Calculated properties

PBEsol predicts that Ag4ZnMgSi2S8 (No. 38) has a unit cell volume (32 atoms) of 660.2 Å³.

r²SCAN+rVV10 predicts that C12H17NO4S (No. 4) has a unit cell volume (70 atoms) of 578.2 Å³.

rVV10 gives copper zirconium oxide (Cu2ZrO3) (No. 11) a unit cell volume (Z = 2) of 157.0 Å³ and a volume per atom of 13.08 Å³.

PBEsol gives palladium telluride (Pd2Te3) (No. 166) a unit cell volume (hexagonal axes, 30 atoms) of 691.9 Å³.

r²SCAN+SOC predicts that intermetallic V5RuGa2 (No. 115) has a unit cell volume (8 atoms) of 106.4 Å³.

SevenNet-0 (machine-learned potential) predicts that AlGa3P2Sb2 (No. 156) has a unit cell volume (8 atoms) of 199.3 Å³.

PBEsol predicts that intermetallic ZrTa3Ga2 (No. 42) has a unit cell volume (24 atoms) of 411.8 Å³.

MACE-MPA-0 (machine-learned potential) predicts that cadmium zinc oxide (CdZn5O6) (No. 156) has a unit cell volume of 157.2 Å³ and a number of formula units Z of 1.

rev-vdW-DF2 gives IrPtGe (P-62m) a unit cell volume of 139.4 Å³, a number of atoms in the cell of 9 and a volume per atom of 15.48 Å³.

r²SCAN+rVV10 gives sodium copper phosphide (Na2CuP) (No. 63) a unit cell volume (16 atoms) of 305.8 Å³.

r2SCAN predicts that strontium lutetium oxide (Sr2Lu2O5) (No. 13) has a unit cell volume (Z = 4) of 577.8 Å³.

r²SCAN+rVV10 predicts that Sn2O(C4O4)·H2O (C2/m) has a unit cell volume of 685.4 Å³ and a number of atoms in the cell of 56.